With r2SCAN meta-GGA, we obtain for $\mathrm{Be_{In}}$-$\mathrm{Mg_{In}}$ in InP a relative energy of the most stable configuration found at 5.91 Å separation (q = -2, closest pair set to zero) of -0.08 eV. Calculations on $\mathrm{Ga_{Sn}}$-$\mathrm{Sb_{Sn}}$ in rutile SnO$_2$ with r2SCAN meta-GGA yield a relative energy of the most stable configuration found at 4.76 Å separation (q = 0, closest pair set to zero) of 0.17 eV. With r2SCAN meta-GGA, we obtain for As on B's site next to Si on B's site in cubic BAs [F-43m] a relative energy of the most stable configuration found at 4.78 Å separation (q = +3, closest pair set to zero) of -0.25 eV. With r2SCAN meta-GGA, we obtain for $\mathrm{Al_{C}}$-$\mathrm{As_{C}}$ in diamond (C) a relative energy of the most stable configuration found at 2.52 Å separation (q = 0, closest pair set to zero) of -1.46 eV, a relative energy of the most stable configuration found at 2.95 Å separation (q = 0, closest pair set to zero) of -1.40 eV and a relative energy of the most stable configuration found at 3.56 Å separation (q = 0, closest pair set to zero) of -1.05 eV. Calculations on Mg on Ga's site next to S on N's site in wurtzite GaN [P63mc] with r2SCAN meta-GGA yield a relative energy of the most stable configuration found at 3.23 Å separation (q = 0, closest pair set to zero) of 0.06 eV, a relative energy of the most stable configuration found at 3.73 Å separation (q = 0, closest pair set to zero) of 0.20 eV, a relative energy of the most stable configuration found at 3.74 Å separation (q = 0, closest pair set to zero) of 0.23 eV and a relative energy of the most stable configuration found at 4.54 Å separation (q = 0, closest pair set to zero) of 0.29 eV. With r2SCAN meta-GGA, we obtain for $\mathrm{P_{Si}}$-$\mathrm{P_{Si}}$ in beta-Si$_3$N$_4$ a relative energy of the most stable configuration found at 3.89 Å separation (q = +2, closest pair set to zero) of -0.28 eV. Calculations on $\mathrm{As_{Si}}$-$\mathrm{C_{Si}}$ in Si with r2SCAN meta-GGA yield a relative energy of the most stable configuration found at 3.85 Å separation (q = +1, closest pair set to zero) of -0.58 eV, a relative energy of the most stable configuration found at 4.52 Å separation (q = +1, closest pair set to zero) of -0.58 eV and a relative energy of the most stable configuration found at 5.45 Å separation (q = +1, closest pair set to zero) of -0.58 eV.